Computed values

YbFe2O4 (ytterbium iron oxide) [R-3m]
functional: SOGGA11
remark: 4f moments left out
total magnetic moment per formula unit: 7.69 μB

Co-Ni-Ga compound Co4Ni15Ga [P4/mmm]
functional: r2SCAN
total magnetic moment per formula unit: 18.03 μB

Cu16Mg7MnSn8Te32 [I-42m]
functional: r2SCAN+rVV10
remark: the magnetic order is undecided
total magnetic moment per formula unit: 5.00 μB

manganese uranate [Imma]
functional: r2SCAN+U
total magnetic moment per formula unit: 5.00 μB

LuCoP (lutetium cobalt phosphide) [P-6m2]
functional: PBE
total magnetic moment per formula unit: 0.00 μB

lanthanum ferrite [Pm-3m]
functional: MS2
remark: another spin order may be lower
total magnetic moment per formula unit: 1.0 μB

YSc4N5 [C2/m]
functional: r2SCAN
total magnetic moment per formula unit: 0.00 μB

GdY3Lu4O12 (gadolinium yttrium lutetium oxide) [Pm]
functional: r2SCAN
remark: another spin order may be lower
total magnetic moment per formula unit: 7.0 μB

Ni-Pd-Al compound NiPd8Al2 [Immm]
functional: r2SCAN
total magnetic moment per formula unit: 0.00 μB

magnesium zirconate [R-3]
functional: r2SCAN
total magnetic moment per formula unit: 0.00 μB

BiTe [P-3m1]
functional: r2SCAN+rVV10
total magnetic moment per formula unit: 0.00 μB

Ru2Ni2Cd3B2 (ruthenium nickel cadmium boride) [P4/mmm]
functional: PBE
total magnetic moment per formula unit: 0.00 μB

V-Au compound VAu [P4/nmm]
functional: HSE06
remark: other calculations of this phase find no net moment
total magnetic moment per formula unit: 1.09 μB

ScV2O6 (scandium vanadium oxide) [C2/m]
functional: BEEF-vdW
total magnetic moment per formula unit: 1.00 μB

CsMnPd3As2 [Pnma]
functional: r2SCAN+rVV10
total magnetic moment per formula unit: 0.00 μB

ReGa26As27 (rhenium gallium arsenide) [F-43m]
functional: r2SCAN
total magnetic moment per formula unit: 0.00 μB

Li2Ca3Hf8N12 (lithium calcium hafnium nitride) [R-3m]
functional: r2SCAN+rVV10
total magnetic moment per formula unit: 0.00 μB

Co-Cu compound CoCu [Cmmm]
functional: WC
remark: another spin order may be lower
total magnetic moment per formula unit: 1.64 μB

MnNiAs (manganese nickel arsenide) [P-62m]
functional: r2SCAN
total magnetic moment per formula unit: 0.00 μB

MgMnF6 (magnesium manganese fluoride) [P312]
functional: DD-RSH-CAM
remark: another spin order may be lower
total magnetic moment per formula unit: 3.00 μB

lead fluoride [P2_1/m]
functional: HSE06
total magnetic moment per formula unit: 0.00 μB

AgSbS [Pnma]
functional: HSEsol
total magnetic moment per formula unit: 0.00 μB

Mg3TiSn2N6 (magnesium titanium tin nitride) [Pmc2_1]
functional: r2SCAN
total magnetic moment per formula unit: 0.00 μB

NbV2P (niobium vanadium phosphide) [Cmcm]
functional: r2SCAN
total magnetic moment per formula unit: 0.00 μB